First-principles data

compound; symmetry; system; method; remark; result
tetragonal ordered Ga0.5Al0.5Sb; I-42d; Mg_Ga; DD-RSH-CAM; -; "acceptor ionization energy (0/-1) 0.02 eV; (0/-1) CTL below the CBM 1.44 eV"
Pd2PtP4S2; P21/c; -; HSE06; -; theoretical direct band gap 1.90 eV
monoclinic LiZrAsO5; C2/c; -; r2SCAN0+SOC; -; theoretical Eg 6.92 eV
chalcopyrite ZnSnN2 (101); -; terminated by a half-occupied layer of N over Zn, N and Sn, from the bulk band edges; r2SCAN; -; valence band maximum below the vacuum level 6.09 eV
tetragonal CaNi4Cu8; I4/mmm; -; r2SCAN; -; "electric field gradient Vzz at Ca 0.83 ×10²¹ V/m²; EFG asymmetry parameter η at the Ca site 0.00; Ca NQCC (absolute value) 0.816 MHz; highest nuclear quadrupole resonance frequency of calcium 0.175 MHz; electric field gradient Vzz at Ni 1.54 ×10²¹ V/m²; EFG asymmetry parameter η at the Ni site 0.57"
monoclinic TiMo5; C2/m; -; r2SCAN; -; "width of the energy range where the principal components of Re ε differ in sign 0.00 eV; mean imaginary part of the interband dielectric function from 800 to 2500 nm 54"
hexagonal Ba2Au2AsP; P-6m2; -; r2SCAN+rVV10; -; "solar absorptivity of the opaque material 62 %; luminous transmittance of a 10 nm thick film 28 %; width of the energy range where the principal components of Re ε differ in sign 0.00 eV; mean imaginary part of the interband dielectric function from 800 to 2500 nm 9.2"
BiCuSeTe; R-3m; -; GW (G0W0 from r2SCAN); -; theoretical Eg 0.71 eV
monoclinic C28H22CuF12N8OP2; C2; -; r2SCAN+rVV10; -; magnetisation μ0M 0.016 T
trigonal HfAlSi; P3_212; -; PET-OMat-S (machine-learned potential); -; minimum optical phonon frequency ω_min at the Γ point (imaginary modes negative) 30.75 cm⁻¹
tetragonal Sc4GeS3; I4/mmm; -; r2SCAN; -; "modulus of elasticity in shear 66.4 GPa; Young's modulus 162 GPa; Poisson ratio 0.22; density 3.90 g/cm3; bulk modulus 97.6 GPa; universal anisotropy index A^U 0.51"
orthorhombic SO2; Aea2; -; r2SCAN+rVV10; -; specific heat at constant volume at 298 K 0.863 J/g·K
orthorhombic Ce3AgS6; Cmc2_1; -; r2SCAN shifted to the HSE06 gap; -; "theoretical energy difference ΔE (absorption onset minus band gap) 0.04 eV; α at 589 nm (direct transitions only) 27 per μm; ideal PCE at 0.5 μm absorber thickness (direct transitions only) 1.7 %"
tetragonal VAu5; P4/mmm; -; MACE-MPA-0 (machine-learned potential); not the ground state; K0 132 GPa
hexagonal Ni3Au; P6_3/mmc; lattice parameters set to Ni3In values; PBEsol; -; "shear sound speed (polycrystalline) 1.926 km/s; ΘD (elastic) 278.8 K"
titanite-type CaAlSiO4F; -; Ce_Ca; r2SCAN with HSE06 band edges; -; photoluminescence linewidth at 300 K for recombination of a conduction-band electron with the defect in charge state +2 0.72 eV